First-principles data

crystal, space group, method, Drude plasma frequency [eV]
zirconium carbide Zr5C4, "P-1, no. 2", "r2SCAN, from the optical spectrum", 2.94
Mg-Ir-Al compound Mg2IrAl, "F-43m, no. 216", "r2SCAN, from the optical spectrum", 6.60
ZrNbSb, Pnma, "r2SCAN, from the optical spectrum", 2.95